r²SCAN+rVV10 predicts that MnPtO3 (space group R-3) has a unit cell volume (hexagonal axes) of 336.0 Å³ and a number of formula units Z of 6.
PBEsol predicts that PdAl2 (space group I4/mmm) has a unit cell volume of 89.13 Å³, a number of atoms in the cell of 6 and a volume per atom of 14.86 Å³.
PBE predicts that MoTi (space group Pm-3m) has a unit cell volume of 31.74 Å³, a number of formula units Z of 1 and a volume per atom of 15.87 Å³.
PBEsol gives Ge3Si2 (space group R-3m) a unit cell volume (hexagonal axes) of 647.4 Å³ and a number of formula units Z of 6.
SCAN+rVV10 predicts that K2ZrTaO6 (space group Fm-3m) has a unit cell volume of 541.6 Å³ and a number of atoms in the cell of 40.
r²SCAN-L predicts that Pd9Ni2Au (space group P4/mmm) has a unit cell volume of 178.3 Å³ and a number of formula units Z of 1.
r²SCAN gives rhodarsenide (AsRh2) a unit cell volume (Z = 4) of 172.1 Å³.
r²SCAN predicts that Au3Mo (space group Pmmn) (remark: doubtful) has a unit cell volume (Z = 2) of 139.3 Å³.
MACE-MPA-0 (machine-learned potential) predicts that CdHg2Zn3Se6 (space group Pmm2) has a unit cell volume of 324.4 Å³ and a number of formula units Z of 1.
PBE predicts that layered hexagonal aluminum nitride has a unit cell volume of 40.05 Å³ and a number of atoms in the cell of 4.
PBE predicts that BiO6Sn2Ta (space group R-3) has a unit cell volume (hexagonal axes) of 458.0 Å³ and a number of formula units Z of 3.
r²SCAN+D3(BJ) gives Al4H4S3Se (space group P1) a unit cell volume (Z = 1) of 233.8 Å³ and a volume per atom of 19.48 Å³.
r²SCAN+rVV10 predicts that Cs2KAu3Bi2 (space group R-3m) has a unit cell volume (hexagonal axes) of 1655 Å³ and a number of formula units Z of 6.
r²SCAN predicts that FeGeTi (space group P-62m) has a unit cell volume of 126.7 Å³ and a number of formula units Z of 3.
MACE-MPA-0 (machine-learned potential) gives BaO9Sn3Sr2 (space group P-3m1) a unit cell volume (Z = 1) of 212.1 Å³.
PBE+U predicts that Gd2Se5SrZn (space group I4/mcm) has a unit cell volume of 918.0 Å³ and a number of formula units Z of 4.
AM05 predicts that AuLaSi (space group P6_3mc) has a unit cell volume of 135.1 Å³ and a number of atoms in the cell of 6.
HSE06 gives sodium dititanate (space group C2/m) a unit cell volume of 245.9 Å³ and a number of formula units Z of 2.
MACE-MPA-0 (machine-learned potential) predicts that Pb2HfTiO6 (space group Cm) has a unit cell volume of 295.4 Å³ and a number of formula units Z of 2.
PET-MAD-S 1.6 (machine-learned potential) predicts that BGaMo2 (space group P6_3/mmc) has a unit cell volume (Z = 2) of 108.5 Å³ and a volume per atom of 13.56 Å³.
r²SCAN gives In2IrMg4Pd (space group P-6m2) a unit cell volume of 156.3 Å³ and a number of atoms in the cell of 8.
PBEsol predicts that ordered HgS0.5Se0.5 (space group Cm) has a unit cell volume (16 atoms) of 435.9 Å³.
MACE-MPA-0 (machine-learned potential) predicts that Ca2S4Sn (space group Pbam) has a unit cell volume of 326.0 Å³ and a number of formula units Z of 2.
r²SCAN predicts that GdOsRe (space group Cmcm) has a unit cell volume of 442.3 Å³ and a number of atoms in the cell of 24.